Computed values

compound & space group & system & method & remark & result & experiment \\
\hline
potassium thallium iron oxide (KTlFe$_{2}$O$_{4}$) & #148 & - & r2SCAN meta-GGA & - & atomic volume 15.8 Å³/atom & - \\
beta-cristobalite SiO2 & I-42d & +3% biaxial strain in the (001) plane, other dimensions held & BKS (force field) & doubtful & energy difference ΔE with respect to the unstrained lattice 32.76 meV/atom; mean in-plane stress σ$_{∥}$ (positive = tensile) 9.762 GPa & - \\
CdCl2-type NiI$_{2}$ & - & start: HSE06 & G0W0 from HSE06 & - & QP energy gap E$_{g}$ from HSE06-based G0W0 3.16 eV; minimum direct quasiparticle gap within a single spin channel (G_0W_0, HSE06 starting point) 3.32 eV; spin splitting of the conduction band edge (HSE06+G0W0) 0.00 eV; exchange splitting of the valence band maximum from G0W0 on top of HSE06 0.00 eV & band gap 1.7 eV (charge-transfer gap) \\
indium niobium molybdenum sulfide (In$_{3}$NbMo$_{2}$S$_{6}$) & #189 & - & r²SCAN, for the best-conducting or the mean polarisation & - & first plasmon energy E$_{p}$ (best-conducting or mean polarisation) 8.94 eV & - \\
Si$_{2}$GeSn & #115 & -2% biaxial strain in the (001) plane & GGA-PBEsol & - & a 3.993 angstrom; c lattice constant 5.883 angstrom; volumetric mass density 4.381 g/cc; average nearest-neighbor distance ⟨d$_{NN}$⟩ 2.448 angstrom; shortest Ge–X distance (X in the first shell) 2.415 angstrom; maximum first-shell Ge–neighbour separation r$_{max}$ 2.415 angstrom & - \\
intermetallic TiAgCu$_{2}$ & #119 & on the lattice of TiAgAl2 & GGA-PBEsol & - & DOS within ~0.2 eV of E$_{F}$ 0.941 states/eV per atom; Fermi-surface average of v$_{F}$ 2.403 10⁵ m/s; spin polarization ratio near the Fermi energy 25.19 %; maximum local spin moment 0.468 Bohr magnetons; direction-averaged Drude plasma frequency 3.471 eV; Drude ħω_p (ab-plane component) 4.041 eV & - \\
yttrium gold hydride (YAuH$_{2}$) & #63 & - & r2SCAN meta-GGA & - & heat of formation -0.58 eV/atom & - \\
rock salt MgSe & - & - & SCAN & - & atomic volume 20.3 Å³/atom & - \\